Computed values

Within PET-OMat-S (machine-learned potential), MnPb (#198) is found to have a unit cell volume (Z = 4) of 171.0 Å³ and a volume per atom of 21.38 Å³.